Simulation summary

CH6Cl6N3Sb (#14) by r²SCAN+rVV10 -> average Bader charge of Sb 2.36 e, average Bader charge of C 1.88 e, average Bader charge of N -1.29 e, average Bader charge of H 0.47 e, average Bader charge of Cl -0.54 e
LaScIn (P4/nmm) by r2SCAN -> CIELAB lightness L* 76, colour parameter a* 6, b* value 1, CIE 1976 a,b chroma 6
SnFe4Ti (#216), (111) surface, terminated by 3 Fe over Ti by r2SCAN -> work function φ 4.32 eV
CaGe2 (#186), (0001) surface, terminated by a half-occupied layer of Ca over Ge by r2SCAN -> work function φ 2.52 eV
amorphous Ti92La8 oxide by r²SCAN+rVV10 (remark: a learned potential made the glass; this method failed its lab check; its conductivities tend to be low) -> κ at room temperature in the Allen-Feldman model 1.14 W/m-K, thermal diffusivity (300 K) 0.435 mm²/s
ZnAu2PdY4 (#166) by HISS -> calculated band gap 0.00 eV
columbite-type V2NiO6 by r²SCAN+U and HSE06 -> ε(0) 24.3
AgTlRbCl3 (#11) by r²SCAN+rVV10 -> electron effective mass 0.86 mₑ
MnPS3 (#12) by PBEsol+U -> high-frequency relative permittivity 5.97, ε_ion 3.38, index of refraction (n) 2.44, birefringence magnitude 0.579, below-bandgap Fresnel reflectance 0.176, clamped-ion polarisability 15.7 Å³ per formula unit
Hf3Ni3PdAs4 (Pm) by r2SCAN -> rigidity modulus 66.5 GPa, tensile modulus 173 GPa, Poisson's ratio 0.30, D_calc 10.4 g/cm³, modulus of hydrostatic compression 144 GPa, A^U 0.13
Zn7Cu5 (#12) by r2SCAN -> average Bader charge of Cu -0.14 e, average Bader charge of Zn 0.10 e
Ba2Li2SbP (#187) by r²SCAN+rVV10 -> electric field gradient Vzz at Ba -2.44 ×10²¹ V/m², asymmetry parameter of the electric field gradient at Ba 0.00, magnitude of CQ(Ba) 13.9 MHz, highest NQR transition frequency for Ba 6.96 MHz, electric field gradient Vzz at Sb 5.33 ×10²¹ V/m², asymmetry parameter of the electric field gradient at Sb 0.00